First-principles data

Crystal	Space group	Method	Result	observed
LaSn	Cmcm, No. 63	PBEsol+SOC	ρa(300 K) 160 micro-ohm cm; ρb(300 K) 60 micro-ohm cm; resistivity parallel to c at 300 K 28 micro-ohm cm	-
TaRu3	P-6m2, No. 187	DFT (r2SCAN)	ρa(300 K) 18 micro-ohm cm; resistivity parallel to c at 300 K 54 micro-ohm cm	-
CrB-type TaB	-	DFT (r2SCAN)	ρa(300 K) 12 micro-ohm cm; ρb(300 K) 8.2 micro-ohm cm; resistivity parallel to c at 300 K 7.9 micro-ohm cm	resistivity 100 μΩ cm (293 K), resistivity 100 μΩ cm (orthorhombic, 298 K)
Pt2CuIn	P4/mmm, No. 123	PBEsol+SOC	ρa(300 K) 10 micro-ohm cm; resistivity parallel to c at 300 K 6.1 micro-ohm cm	-
Ta4CoP	P4/mcc, No. 124	PBEsol+SOC	ρa(300 K) 160 micro-ohm cm; resistivity parallel to c at 300 K 130 micro-ohm cm	-
HoAu2	I4/mmm, No. 139	DFT (r2SCAN)	ρa(300 K) 11 micro-ohm cm; resistivity parallel to c at 300 K 8.2 micro-ohm cm	-
Pd2B	Pnnm, No. 58	DFT (r2SCAN)	ρa(300 K) 10 micro-ohm cm; ρb(300 K) 7.8 micro-ohm cm; resistivity parallel to c at 300 K 23 micro-ohm cm	-
Ni2CuAl	P4/mmm	DFT (r2SCAN)	ρa(300 K) 11 micro-ohm cm; resistivity parallel to c at 300 K 6.3 micro-ohm cm	-